Pd3PtNi4Ge2Ti2 (space group I4mm); DFT (r2SCAN); volume of the conventional unit cell (24 atoms) 334.2 Å³
barium calcium oxide (BaCaO₂) (space group Pnma); DFT (r2SCAN); volume of the conventional unit cell 281.8 Å³; number of formula units Z 4
Ra₂PoF₂ (space group I4/mmm); r2SCAN+rVV10; volume of the conventional unit cell 295.8 Å³; number of atoms in the cell 10
Ni₃AgCu₄In₄ intermetallic (space group P3m1); DFT (PBEsol); volume of the conventional unit cell 175.6 Å³; number of atoms in the cell 12
aluminum bismuth selenide (Al₅Bi₃Se₃) (space group Pmm2); DFT (r2SCAN); volume of the conventional unit cell (Z = 1) 331.1 Å³
calcium silver arsenide (Ca₄AgAs) (space group P2/m); HSE06+D3(BJ); volume of the conventional unit cell (Z = 1) 195.3 Å³; volume per atom 32.55 Å³
Al₃PAs₂ (space group I-4m2); MACE-MPA-0 (machine-learned potential); volume of the conventional unit cell (Z = 2) 269.2 Å³
SiS2 (space group P3121); DFT (PBE); volume of the conventional unit cell (Z = 3) 201.0 Å³
Zr2ZnB2 (space group P-6m2); DFT (PBE); volume of the conventional unit cell 72.05 Å³; number of atoms in the cell 5
francium barium fluoride (FrBaF₃) (space group Pm-3m); DFT (PBEsol); volume of the conventional unit cell 127.5 Å³; number of atoms in the cell 5
Hf3GeO8 (space group P-43m); SOGGA11; volume of the conventional unit cell 127.6 Å³; number of atoms in the cell 12
Nb₃Cu₂Tl₂ intermetallic (space group P2/m); DFT (r2SCAN); volume of the conventional unit cell 1102 Å³; number of formula units Z 8
Sn4Si7C (space group P3m1); GFN1-xTB (tight binding); volume of the conventional unit cell 275.7 Å³; number of atoms in the cell 12
Y3LuZn2In2 (space group I4mm); SevenNet-l3i5 (machine-learned potential) (remark: doubtful: it relaxed to a cell whose proportions differ from the given one's by over 8%); volume of the conventional unit cell (Z = 2) 393.8 Å³; volume per atom 24.61 Å³
Mg₂HgPb intermetallic (space group Fm-3m); hybrid DFT (HSE06); volume of the conventional unit cell 372.5 Å³; number of formula units Z 4
vanadium platinum germanide (VPtGe) (space group P2₁/m); hybrid DFT (HSE06); volume of the conventional unit cell (Z = 2) 85.80 Å³
C₁₂H₁₀CoN₄O₆V₂ (space group P-1); r2SCAN+rVV10; volume of the conventional unit cell (70 atoms) 716.1 Å³
hexagonal La2O3 (space group P-3m1); DFT (r2SCAN); volume of the conventional unit cell 82.16 Å³; number of formula units Z 1
lithium samarium sulfide (LiSmS₂) (space group P4/mmm); DFT (PBEsol); volume of the conventional unit cell 83.24 Å³; number of atoms in the cell 4; volume per atom 20.81 Å³
CuHgBe₂GaTe₅ (space group C222₁); r2SCAN+rVV10; volume of the conventional unit cell 1062 Å³; number of formula units Z 4; volume per atom 26.55 Å³
ZrHfGe₂S₈ (space group Immm); MACE-MPA-0 (machine-learned potential); volume of the conventional unit cell (24 atoms) 508.1 Å³
M-Nb₂O₅; DFT (r2SCAN); volume of the conventional unit cell 1591 Å³; number of formula units Z 16
potassium silver bismuth chloride (KAgBiCl₆) (space group C2); r2SCAN+SOC; volume of the conventional unit cell (Z = 2) 565.5 Å³
PbSnGeTe₃ (space group Cm); DFT (r2SCAN); volume of the conventional unit cell (Z = 2) 388.8 Å³
Ta₄₁Sb₆Se₁₀ (space group C2); DFT (r2SCAN); volume of the conventional unit cell 2307 Å³; number of atoms in the cell 114
Y6AlGaC2 (space group Fm-3m); DFT (LDA); volume of the conventional unit cell (40 atoms) 870.6 Å³
Lu₂CoRuGa₂ intermetallic (space group Pmc2₁); DFT (r2SCAN); volume of the conventional unit cell (Z = 2) 211.3 Å³
SiH₄ (space group I-43m); DFT (LDA); volume of the conventional unit cell (10 atoms) 106.1 Å³
Ti8MoSb2 (space group Immm); DFT (r2SCAN); volume of the conventional unit cell 393.6 Å³; number of atoms in the cell 22
potassium tantalum niobium oxide (K₂TaNbO₆) (space group Fm-3m); MACE-MPA-0+D3(BJ) (machine-learned potential); volume of the conventional unit cell 519.9 Å³; number of formula units Z 4; volume per atom 13.00 Å³
Lu₂In₂Te₃Se (space group R-3m); DFT (r2SCAN); volume of the conventional unit cell (hexagonal axes) 1534 Å³; number of formula units Z 6
iron telluride (FeTe) (space group P6₃/mmc); PET-OMat-S (machine-learned potential); volume of the conventional unit cell (4 atoms) 76.25 Å³